Computed values

sodium gallium rhodium oxide (Na$_{3}$Ga$_{2}$RhO$_{6}$) [C2/m, #12] | r2SCAN+SOC | r²SCAN energy gap with spin-orbit interaction: 2.69 eV
In2SiF6 [Fmmm] | r2SCAN+SOC | r²SCAN energy gap with spin-orbit interaction: 2.55 eV
tetragonal SrSnO3 [I4/mcm] | r2SCAN+SOC | r²SCAN energy gap with spin-orbit interaction: 2.56 eV; vs observed: SrSnO3 (Pnma): band gap = 3.93 eV
Ba$_{2}$Cd$_{2}$O$_{2}$TeS [P3m1, #156] | r2SCAN+SOC | r²SCAN energy gap with spin-orbit interaction: 0.84 eV
Bi$_{2}$AlS$_{4}$I [C2/m, #12] | r2SCAN+SOC | r²SCAN energy gap with spin-orbit interaction: 1.22 eV
CaScIO6 [P-31c] | r2SCAN+SOC | r²SCAN energy gap with spin-orbit interaction: 3.55 eV